Calculated properties

According to r²SCAN, NaP$_{4}$N$_{7}$ (C2/c) has an isochoric heat capacity (50 K) of 13 J/(mol K), an isochoric heat capacity (100 K) of 49 J/(mol K), an isochoric heat capacity (200 K) of 118 J/(mol K), an isochoric heat capacity (298 K) of 168 J/(mol K), an isochoric heat capacity (600 K) of 245 J/(mol K) and an isochoric heat capacity (1000 K) of 276 J/(mol K). At the r²SCAN level, Ti5Ga3 (P63/mcm) shows an isochoric heat capacity (50 K) of 37.6 J/(mol K), an isochoric heat capacity (100 K) of 108.8 J/(mol K), an isochoric heat capacity (200 K) of 167.2 J/(mol K), an isochoric heat capacity (298 K) of 184.0 J/(mol K), an isochoric heat capacity (600 K) of 195.2 J/(mol K) and an isochoric heat capacity (1000 K) of 198.4 J/(mol K). According to r²SCAN, WFe$_{3}$ (Fm$\bar{3}$m) has an energy above hull of 118 meV/atom, a cohesive energy of 5.37 eV/atom, a states at Fermi level of 0.62 per eV per atom, an unenhanced Sommerfeld coefficient of 5.88 mJ/(mol K²), a density of 11.63 g/cm³ and a formation energy with spin-orbit coupling of 0.124 eV/atom. At the r²SCAN level, La3PtCu2In3 (P-62m) shows an energy above hull of 54 meV/atom, a cohesive energy of 4.25 eV/atom, a states at Fermi level of 0.65 per eV per atom, an unenhanced Sommerfeld coefficient of 13.77 mJ/(mol K²), a density of 8.40 g/cm³ and a formation energy with spin-orbit coupling of -0.638 eV/atom.